First-principles data

Compound  Functional  Percentage fall in electron velocity from its maximum on doubling the field [%]  Peak drift velocity vp of electrons [10⁷ cm/s]  Electric field to reach 90% of the maximum electron drift velocity [kV/cm]  Longitudinal electron mobility (∥ E, Monte Carlo) [cm²/Vs]  Mean electron energy ⟨E⟩ (F = 100 kV/cm) [eV]  Electron ⟨v⟩ over the first 50 nm travelled at F = 100 kV/cm [10⁷ cm/s]
chalcopyrite CuBSe₂  ensemble Monte Carlo (on r²SCAN's valleys corrected by HSE06)  14  1.22  23  840  0.327  1.69